First-principles data

formula & symmetry & case & method & remark & result \\
\hline
C12H11NO2S2 & P-1, no. 2 & - & r²SCAN+rVV10 & - & computed smallest valence-to-conduction band separation at the same k-point 2.85 eV \\
Mg3Cs2Te4 & Ibam, no. 72 & temperature: 300 & Boltzmann equation in PET-MAD, on a structure that the potential relaxed and DFT didn't & - & average lattice thermal conductivity at 300 K from the Boltzmann transport equation with a machine-learned potential 0.61 W/(m K); highest principal lattice thermal conductivity at 300 K from the Peierls–Boltzmann equation with a machine-learned force field 0.76 W/(m K); MLIP-BTE phonon thermal conductivity at 300 K, minimised over all directions 0.42 W/(m K); κ_L,max/κ_L,min at 300 K (MLIP, BTE) 1.84; average lattice thermal conductivity without isotope scattering at 300 K from the Boltzmann transport equation with a machine-learned interatomic potential 0.63 W/(m K); average phonon linewidth-to-frequency ratio at 300 K from the Boltzmann transport equation with a machine-learned interatomic potential 2.72 % \\
GeS (germanium monosulfide) & P63mc, no. 186 & 2D sheet, layer number N = 1 & rev-vdW-DF2 & - & cleaving energy 0.33 J m-2 \\
Al7Cu2Ru & P4/mnc, no. 128 & - & r²SCAN & - & principal plasma energy ratio ħω_p,mid/ħω_p,max 1; solar absorptivity of a planar surface 40 %; T_vis (daylight, 10 nm thick film) 15 %; localized surface plasmon resonance quality factor −ε_1/ε_2 at 532 nm 0.00; spectral reflectance at 532 nm 59 %; polarization-dependent reflectance difference (532 nm) 6 points \\
TlI(111) (Cmcm)/Sr4As2O(001) (I4/mmm) & - & - & r²SCAN+rVV10 with HSE06 band edges & - & valence band lineup (film measured from the substrate) -1.19 eV \\
scandium aluminate perovskite & Pnma, no. 62 & gap: G0W0, wavelength: 193, thickness: 500 & r²SCAN with independent particles and G0W0's gap & - & spread in the absorption edge across light polarizations 0.11 eV; linear absorption coefficient at a wavelength of 193 nm 0.00 per μm; photovoltaic efficiency limit for an absorber thickness of 500 nm 0.0 %; high-frequency dielectric constant ε_∞ in the independent-particle approximation 3.52; constringence 64.4 \\
Pd3YS4 & Pm-3n, no. 223 & - & r²SCAN & - & phonon energy at which the cumulative resistivity at 77 K reaches 50% of its total 9.6 meV \\
Co2Si(100) (Pnma)/In2O3(100) (Ia-3) & - & - & r²SCAN+rVV10 with HSE06 band edges & this method failed a lab check: a barrier's change between two metals on one substrate & n-type barrier height -0.165 eV; p-type barrier height 2.77 eV \\